tetragonal tantalum arsenide(001) slab (I4_1md, no. 109), terminated by As over Ta and, on the other side, terminated by Ta over As
functional: r2SCAN meta-GGA
γ_avg: 2.32 J/m²
mean surface stress (fxx + fyy)/2 (tension positive): 1.5 N/m

Gd2V2O7 (Fd-3m), (331) surface, ending in O over O, 2 Gd (out of Gd3VO4) and O and, on the other side, ending in GdVO4 (out of Gd3VO4) over 2 O
functional: r2SCAN meta-GGA
γ_avg: 0.96 J/m²
mean surface stress (fxx + fyy)/2 (tension positive): 1.0 N/m

orthorhombic RuTaSe4(001) slab (Pmn2_1, no. 31), terminated by 2 Se over 2 Se and Ta2Ru2 and, on the other side, terminated by 2 Se over Se
functional: r2SCAN+rVV10
γ_avg: 0.19 J/m²
cleavage energy per unit area: 23.6 meV/Å²
mean surface stress (fxx + fyy)/2 (tension positive): 0.3 N/m

hexagonal perovskite Ta4Ba5O15(01-11) slab, terminated by BaO2 over O and, on the other side, terminated by O over Ba
functional: r2SCAN meta-GGA
γ_avg: 1.06 J/m²
ESS − EV (filled surface states): 0.78 eV
mean surface stress (fxx + fyy)/2 (tension positive): 1.4 N/m

Sr4AlNbO8 (P21/c), (001) surface, ending in AlO over O and, on the other side, ending in Sr over O
functional: r2SCAN meta-GGA
γ_avg: 1.09 J/m²
mean surface stress (fxx + fyy)/2 (tension positive): 0.4 N/m

BaPdSn3 (I4mm), (101) surface, ending in half a plane of Ba over Sn and Pd and, on the other side, ending in half a plane of Ba over Sn and Sn
functional: r2SCAN meta-GGA
γ_avg: 0.71 J/m²
mean surface stress (fxx + fyy)/2 (tension positive): 1.1 N/m

tetragonal IrLaCa2Sr(100) slab (P4/mmm, no. 123), terminated by SrCa over CaLaIr and, on the other side, terminated by CaLaIr over SrCa
functional: r2SCAN meta-GGA
γ_avg: 0.58 J/m²
mean surface stress (fxx + fyy)/2 (tension positive): 0.7 N/m

rhombohedral Nb7Sr6O21(10-11) slab (R-3, no. 148), terminated by O over NbO2 and, on the other side, terminated by NbO2 over SrO, NbO2, SrO, NbO2 and SrO
functional: r2SCAN meta-GGA
γ_avg: 1.44 J/m²
mean surface stress (fxx + fyy)/2 (tension positive): 0.4 N/m

tetragonal GaIr2SrSi(001) slab (P4/nmm, no. 129), terminated by Si over 2 Ir and, on the other side, terminated by Sr over Ir
functional: r2SCAN meta-GGA
γ_avg: 1.35 J/m²
mean surface stress (fxx + fyy)/2 (tension positive): 1.5 N/m

orthorhombic MgCaB14(010) slab (Imma, no. 74), terminated by CaMg over B and, on the other side, terminated by B over B and 3 B
functional: r2SCAN meta-GGA
γ_avg: 2.04 J/m²
ESS − EV (filled surface states): 0.40 eV
mean surface stress (fxx + fyy)/2 (tension positive): 0.7 N/m

cubic InPt4Gd(111) slab (F-43m, no. 216), terminated by a half-occupied layer of In over Pt and, on the other side, terminated by a half-occupied layer of In over 3 Pt
functional: r2SCAN meta-GGA
γ_avg: 1.41 J/m²
mean surface stress (fxx + fyy)/2 (tension positive): 1.7 N/m

sudburyite (palladium antimonide), (0001) face, terminated by Pd over Sb and, on the other side, terminated by Sb over Pd
functional: r2SCAN meta-GGA
γ_avg: 1.02 J/m²
mean surface stress (fxx + fyy)/2 (tension positive): 1.8 N/m